{"compound": "gamma-diindium triselenide", "method": "r2SCANh", "calculated Eg [eV]": 2.11, "measured": "band gap = 1.81 eV (γ)"}
{"compound": "ZrN(100) [Fm-3m] on a Rb2PtS2(001) [Immm] substrate", "method": "r2SCAN+rVV10", "shortest nearest-neighbor distance across the interface [Å]": 2.81, "interface dipole barrier [eV]": 1.81}
{"compound": "orthorhombic BaLaAuTe2S (011)", "space_group": "Cmcm, No. 63", "system": "Au-terminated, with Te beneath, from the bulk band edges", "method": "r2SCAN+rVV10", "surface electron affinity [eV]": 4.13}
{"compound": "rhombohedral Cd2VCl6", "space_group": "R-3, No. 148", "method": "r2SCAN+U+rVV10", "ΔEf [eV atom⁻¹]": -1.40}
{"compound": "W–Zr–B amorphous alloy (60 at.% W, 24 at.% Zr and 16 at.% B)", "method": "r²SCAN", "remark": "a learned potential made the glass", "mass density [g/cm^3]": 13.6}
{"compound": "tetragonal In4SbTe3 (100)", "space_group": "I4/mmm, No. 139", "system": "6.1 Å slab", "method": "SOGGA", "mean density of states in a window of roughly ±0.2 eV centred on EF [states/eV per atom]": 0.293}
{"compound": "zinc telluride (ZnTe)", "system": "Zr atom occupying a Zn lattice site (ZrZn), defect formation energy minimized over growth conditions", "method": "r2SCAN+rVV10 with HSE06 band edges", "remark": "further charges may be stable", "midgap formation energy [eV]": 2.16}
{"compound": "monoclinic SrCaN4", "space_group": "C2, No. 5", "system": "ε = +2% along [010], all other strain components zero", "method": "GGA-PBEsol", "lowest ω_opt(Γ) (< 0 if imaginary) [1/cm]": 142.9}
{"compound": "tetragonal Li2TlBr3", "space_group": "P-4m2, No. 115", "method": "r2SCAN+rVV10", "energy separation ΔE to the next valence band [eV]": 0.32}
{"compound": "a-Ga–As–Te (6 at.% Ga, 36 at.% As and 58 at.% Te)", "method": "r2SCAN with HSE06's shift", "remark": "a learned potential made the glass; this method failed a lab check: Tauc gap, between like materials", "calculated E_Tauc [eV]": 0.781}
{"compound": "orthorhombic Mn3N", "space_group": "Amm2, No. 38", "system": "neutral vacant Mn site (VMn), 4c site (0.32, 0, 0.39), under Mn-rich conditions", "method": "r²SCAN", "unrelaxed formation energy E_f [eV]": 2.73, "ΔM_tot [μB]": 3.8}
{"compound": "trigonal HfTaVN3", "space_group": "P3m1, No. 156", "system": "with the lattice vectors of HfTaNbN3", "method": "GGA-PBEsol", "mean density of states in a window of roughly ±0.2 eV centred on EF [states/eV per atom]": 0.613}